DFT results

r2SCAN with HSE06's shift run on amorphous Zn-Ga-Sn-In-O (cation ratio Zn:Ga:Sn:In = 33:31:24:12) (remark: a learned potential made the glass) finished: optical constant n at 633 nm = 2.031
r2SCAN with HSE06's shift run on amorphous Si93H7 at 2.326 g/cm³ (remark: a learned potential made the glass; this method failed a lab check: refractive index) finished: optical constant n at 633 nm = 4.132